O on an interstitial site at the C54-TiSi2(311)/Si(111) interface, areal density 1.3 × 10¹⁴ cm⁻² by HSE06 (remark: an idealized interface; the same calculation in r2SCAN failed its lab check) → shift of the electron barrier (doped less clean) -0.09 eV
Se in place of As at the interface of Pd(001) on GaAs(001), 0.78×10¹⁴ per cm² by r2SCAN (remark: an idealized interface; this method failed its lab check on Si and Ge) → shift of the electron barrier (doped less clean) -0.08 eV